First-principles data

Cs3AuHF in P21/m was studied in r²SCAN+rVV10, where its distance to the next valence band equals 0.00 eV.

tetragonal HfTiGe in I4/mmm, no. 139 was studied in DFT (r2SCAN), where its resistivity times mean free path along worst axis equals 40.3 ×10⁻¹⁶ Ω m².

monoclinic KCeAgSe3 in P21/m, no. 11 was studied in r²SCAN+rVV10, where its energy above hull equals 22 meV/atom, its cohesive energy equals 4.15 eV/atom and its density equals 5.11 g/cm³.

Within DFT (PBEsol), SrScAlTeSe3 in Aem2 (remark: without LO-TO splitting) is found to have a top optical phonon of 381 cm⁻¹.

monoclinic Na2Ga2OSe3 in C2, no. 5 was studied in hybrid DFT (HSE06), where its calculated smallest direct gap equals 3.011 eV.

Within DFT (r2SCAN), the (100) surface plane of tetragonal SrCa2LaIr in P4/mmm, no. 123 (top layer SrCa, then CaLaIr) is found to have a work function of 2.53 eV.

orthorhombic CsCoO2 in Cmce, no. 64 was studied in r²SCAN+U, where its net moment equals 0.00 μB per atom.

rhombohedral Y8P3NSe4 in R-3m, no. 166 was studied in DFT (r2SCAN), where its electrons per atom (filled shells, Se 4p) equals 4.7 and its band centre from the Fermi level (filled shells, Se 4p) equals -4.55 eV.

orthorhombic SrMgAu in Pnma, no. 62 was studied in DFT (r2SCAN), where its elastic constant (C44) equals 25.7 GPa, its elastic constant (C55) equals 16.2 GPa and its elastic constant (C66) equals 23.5 GPa.

In experiments on Ni (Fm-3m), the saturation moment per atom is 0.606 μB (at absolute zero). hexagonal close-packed nickel was studied in WC, where its net moment equals 0.63 μB per atom.

monoclinic HgGa2S2Se2 in C2, no. 5 was studied in DFT (PBEsol) (remark: doubtful), where its mean electronic relative permittivity equals 7.936 and its long-wavelength refractive index (mean over directions) equals 2.817.

Within r²SCAN with HSE06 band edges, a tantalum antisite on the indium site in cubic barium indium tantalate in Fm-3m, no. 225 (remark: further charges may be stable) is found to have a zero phonon line (hole capture at charge +1) of 4.69 eV, a relaxation energy (hole capture at charge +1) of 0.87 eV, a mean phonon energy (hole capture at charge +1) of 80 meV, a lower bound on the Huang Rhys factor (hole capture at charge +1) of 10.9, a classical barrier to nonradiative capture (hole capture at charge +1) of 4.18 eV and an emission peak if radiative (hole capture at charge +1) of 3.82 eV.